Simulation summary

r²SCAN gives AuAl2 on GaSb(001) an interface energy of 0.60 J/m². r²SCAN gives IrGe on ZnO(10-10) an interface energy of 1.31 J/m². r²SCAN gives a MgCu$_2$ contact to CdZnTe$_2$(001) an interface energy of 0.37 J/m². r²SCAN gives a LaPd$_3$ contact to 6H-SiC(000$\bar{1}$) an interface energy of 1.25 J/m². r²SCAN gives a VPd$_3$ contact to AlN(10$\bar{1}$0) an interface energy of 2.04 J/m². r²SCAN predicts that a ZrNi$_2$Si$_2$ contact to GaAs(100) has an interface energy of 0.95 J/m². r²SCAN gives a NiP$_3$ contact to AlGaN$_2$(000$\bar{1}$) an interface energy of 1.98 J/m². r²SCAN gives Na on GaP(110) an interface energy of -0.14 J/m². r²SCAN predicts that IrSn2 on CdS(0001) has an interface energy of 0.77 J/m². r²SCAN gives a Na contact to 6H-SiC(0001) an interface energy of 1.94 J/m². r²SCAN predicts that a Pd$_2$Ge contact to F-terminated diamond(111) has an interface energy of -4.48 J/m². r²SCAN gives NbRh on BP(001) an interface energy of 1.04 J/m². r²SCAN gives a TiSb contact to 4H-SiC(000$\bar{1}$) an interface energy of 1.39 J/m². r²SCAN predicts that a ScPt$_3$ contact to InGaP$_2$(110) has an interface energy of 0.22 J/m². r²SCAN gives Zr3In on AlGaN2(0001) an interface energy of -1.03 J/m². r²SCAN predicts that Ca3Au on Ge(001) has an interface energy of -0.51 J/m². r²SCAN predicts that V3Ir on ZnO(10-10) has an interface energy of 1.13 J/m². r²SCAN predicts that an YIn$_3$ contact to diamond(111) has an interface energy of 2.92 J/m². r²SCAN gives a ZrZn$_2$ contact to 6H-SiC(0001) an interface energy of 1.16 J/m². r²SCAN gives a FeNi$_3$ contact to β-Ga$_2$O$_3$($\bar{2}$01) an interface energy of 2.06 J/m². r²SCAN gives NiSi2 on Si(001), with segregated Al an interface energy of 0.31 J/m². r²SCAN gives a Pt$_2$Si contact to diamond(111) an interface energy of 2.99 J/m². r²SCAN predicts that a CrP$_2$ contact to AlN(0001) has an interface energy of 2.11 J/m². r²SCAN gives a Nb contact to AlGaSb$_2$(001) an interface energy of 0.46 J/m². r²SCAN predicts that an Y contact to GaSb(110) has an interface energy of -2.79 J/m². r²SCAN predicts that VPd3 on Ge(111) has an interface energy of -0.27 J/m². r²SCAN predicts that a Mo contact to AlSb(001) has an interface energy of 1.02 J/m². r²SCAN predicts that a CoGa contact to O-terminated diamond(100) has an interface energy of -1.80 J/m². r²SCAN predicts that a NbNi$_3$ contact to O-terminated diamond(100) has an interface energy of -2.09 J/m². r²SCAN predicts that NiSi on AlGaAs2(001) has an interface energy of 1.45 J/m². r²SCAN predicts that a RhAs contact to 3C-SiC(110) has an interface energy of 0.98 J/m². r²SCAN gives a PtGe$_2$ contact to diamond(111) an interface energy of 3.58 J/m².